First-principles data

| Compound | Space group | Method | Electron density of states mass [m_e] | Effective density of conduction states at 300 K [per cm³] | Distance to the next conduction band [eV] | Hole mass [m_e] | Hole density of states mass [m_e] | Effective density of valence states at 300 K [per cm³] |
|---|---|---|---|---|---|---|---|---|
| ZrH₂Po | R3m | r²SCAN | 1.3 | 3.5e+19 | 0.83 | 0.27 | 1.4 | 4.2e+19 |